Computed values

1. tetragonal Ca₂Ni₃IrAs₄ [P-4m2, No. 115]: r2SCAN meta-GGA bulk modulus B_0 117 GPa
2. GaO [Imm2]: r2SCAN meta-GGA bulk modulus B_0 76 GPa
3. CuAuIn [Imma]: r2SCAN meta-GGA bulk modulus B_0 106 GPa
4. HfIrAg2 [P4/mmm]: PET-OMAD-S (machine-learned potential) bulk modulus B_0 175 GPa
5. trigonal Pt₃S₄Se₂ [P3m1, No. 156]: rev-vdW-DF2 bulk modulus B_0 54 GPa
6. tetragonal C₁₀H₆Br₄Cl₂CoN₂ [P-4b2, No. 117]: r2SCAN+rVV10 bulk modulus B_0 19 GPa
7. Sc13Zr2N16 [I4/mmm]: r2SCAN meta-GGA bulk modulus B_0 203 GPa
8. orthorhombic AgScSnSe₃ [Cmcm, No. 63]: r2SCAN meta-GGA bulk modulus B_0 40 GPa
9. triclinic Nd₂MoO₄(SeO₃)₂ [P-1, No. 2]: r2SCAN meta-GGA bulk modulus B_0 72 GPa
10. Ba2CuMn(P2O7)2 [P1]: r2SCAN+U bulk modulus B_0 61 GPa
11. monoclinic YCuGe₂ [P2₁/m, No. 11]: r2SCAN meta-GGA bulk modulus B_0 94 GPa
12. Sc5Pd4Sn [P4/mmm]: r2SCAN meta-GGA bulk modulus B_0 107 GPa
13. tetragonal MoNi₈ [I4/mmm, No. 139]: EAM (force field) bulk modulus B_0 170 GPa
14. cubic Lu₃FeSb [Pm-3m, No. 221]: r2SCAN meta-GGA bulk modulus B_0 63 GPa
15. rhombohedral Co₄CuAl₃ [R-3m, No. 166]: SevenNet-l3i5 (machine-learned potential) bulk modulus B_0 198 GPa
16. rhombohedral ZnMn₃O₇ [R-3, No. 148]: r2SCAN+U bulk modulus B_0 115 GPa